Al20V2Sc [Fd-3m, no. 227] | DFT-r2SCAN | main component V_zz of the EFG tensor at Sc 0.00 ×10²¹ V/m² | main component V_zz of the EFG tensor at V -2.61 ×10²¹ V/m² | EFG asymmetry parameter η at the V site 0.00 | unsigned quadrupole coupling constant (QCC) of V 3.28 MHz | max. NQR freq. (V) 0.704 MHz
HgGeS3 [P-1, no. 2] | r²SCAN+rVV10 | E(VB) − E(VB−1) 0.15 eV